Computed values

- monoclinic Hg2PaBr4 (C2/m): r²SCAN+rVV10 absolute local spin moment on Pa including SOC 0.88 Bohr magnetons
- monoclinic Ag3UBr2Cl6 (C2/m): r²SCAN+U absolute local spin moment on U including SOC 1.05 Bohr magnetons, net spin magnetisation including spin-orbit coupling 0.93 μB per formula unit
- TlCoCl3 (P63/mmc): r²SCAN+U absolute local spin moment on Co including SOC 2.65 Bohr magnetons
- K2MnAuBr6 (I4/m): r²SCAN+U+rVV10 absolute local spin moment on Mn including SOC 4.40 Bohr magnetons, absolute local spin moment on Au including SOC 0.33 Bohr magnetons, net spin magnetisation including spin-orbit coupling 4.01 μB per formula unit
- hexagonal VPtSi (P6_3/mmc): r2SCAN absolute local spin moment on V including SOC 2.00 Bohr magnetons
- tetragonal K2MnSnTe4 (I-42m): r²SCAN+rVV10 absolute local spin moment on Mn including SOC 4.43 Bohr magnetons
- monoclinic Li2PaNpS4 (P2/m): r2SCAN absolute local spin moment on Pa including SOC 1.01 Bohr magnetons, absolute local spin moment on Np including SOC 3.54 Bohr magnetons
- monoclinic CsNp(SO4)2 (P2_1/c): r²SCAN+U absolute local spin moment on Np including SOC 3.44 Bohr magnetons, net spin magnetisation including spin-orbit coupling 3.89 μB per formula unit